Computed values

crystal	space group	functional	remark	result
Fe3Co2Ni3B4	Cm, #8	PBEsol	-	cell volume V (Z = 2) 205.0 Å³
FeCrF7	I4/m	r2SCAN+U+rVV10	-	unit-cell volume 869.8 Å³; number of atoms in the cell 72
Sc2TaNbO8	Cm, #8	LDA	-	conventional cell volume (24 atoms) 294.2 Å³
Pt7Rh	P4/mmm, #123	MACE-MPA-0 (machine-learned potential)	-	unit cell volume (8 atoms) 126.3 Å³
TaMoC2	P-6m2, #187	MACE-MPA-0 (machine-learned potential)	-	unit cell volume 43.82 Å³; number of formula units Z 1
Tl3Ba2USe6	C2/m, #12	r2SCAN+rVV10	-	cell volume 787.4 Å³; number of atoms in the cell 24; volume per atom 32.81 Å³
CaSr3Pd	Fmm2, #42	LDA	-	unit-cell volume (20 atoms) 757.2 Å³
BiCrF8	C2/c, #15	r2SCAN+U	-	unit cell volume 686.0 Å³; number of formula units Z 4
Ba5Hf2S11	P-1, #2	r2SCAN	-	unit-cell volume (Z = 2) 1001 Å³
Pt3Rh	Pm-3m, #221	PET-OMAD-S (machine-learned potential)	-	volume of the unit cell (4 atoms) 58.44 Å³
CsRbNa2S2	P4mm, #99	PBEsol	-	cell volume V 169.9 Å³; number of formula units Z 1; volume per atom 28.31 Å³
KLaO2	R-3m	r2SCAN	-	unit cell volume (hexagonal axes, Z = 3) 223.2 Å³; volume per atom 18.60 Å³
C15 Laves phase BaPd2	-	r2SCAN+rVV10	-	unit cell volume 504.0 Å³; number of formula units Z 8; volume per atom 21.00 Å³
PtPdSi2	P21/m	PBEsol	-	volume of the conventional unit cell (8 atoms) 117.6 Å³; volume per atom 14.71 Å³
Tl2IBr	Pmma	rev-vdW-DF2	-	volume of the unit cell 292.3 Å³; number of formula units Z 2; volume per atom 36.54 Å³
Nb6V3O11	P-3m1	r2SCAN+U	-	unit cell volume (20 atoms) 237.4 Å³
IrAlCl6	C2/m, #12	r2SCAN+rVV10	-	volume of the conventional unit cell (32 atoms) 704.1 Å³
K2SnH5F	I4mm	SevenNet-0 (machine-learned potential)	-	volume of the conventional unit cell 297.9 Å³; number of atoms in the cell 18
Ca2AuZn3	R-3m, #166	MACE-MPA-0 (machine-learned potential)	-	cell volume (hexagonal axes, 18 atoms) 366.9 Å³
gold (Au)	-	r2SCAN	-	cell volume V 70.16 Å³; number of atoms in the cell 4; volume per atom 17.54 Å³
Ru2Si	P63/mmc, #194	PET-OMat-S (machine-learned potential)	-	conventional cell volume (6 atoms) 80.43 Å³
La3FeNiAu2	Cm	PET-OMat-S (machine-learned potential)	not the ground state	unit-cell volume (Z = 2) 342.8 Å³; volume per atom 24.48 Å³
Fe10CoNi	P-1, #2	PBEsol	doubtful: it relaxed to a cell whose proportions differ from the given one's by over 8%	volume of the conventional unit cell 132.6 Å³; number of formula units Z 1
CsLa2Y2Te5	P63/mmc, #194	r2SCAN+rVV10	-	conventional cell volume 693.0 Å³; number of formula units Z 2